Computed values

At the LDA+U level, a two-dimensional structure of brucite-type H₂MnO₂ (3 layers thick) (remark: not the ground state) shows a surface electron affinity χ of 1.19 eV.
At the r2SCAN meta-GGA level, RbCaRhH₆ in F-43m, no. 216 shows a clamped-ion dielectric permittivity ε(∞) of 3.53, a frequency of the lowest Γ-point optical mode of 97 cm-1, a frequency of the highest optical mode at the Γ point (LO–TO splitting included) of 1897 cm-1 and a mean polar phonon frequency of 101 cm-1.